* Ta₃NbHf₂C₆ (space group #156): r²SCAN cell volume V (12 atoms) 138.5 Å³
* Fe6GaB2 (space group Immm): r²SCAN volume of the conventional unit cell 373.7 Å³, number of formula units Z 4
* ScAg₂Zn₃ (space group #191): vdW-DF-C09 unit cell volume (6 atoms) 99.31 Å³, volume per atom 16.55 Å³
* rock-salt LaSe (space group Fm-3m): r2SCAN+rVV10 volume of the conventional unit cell 225.0 Å³, number of formula units Z 4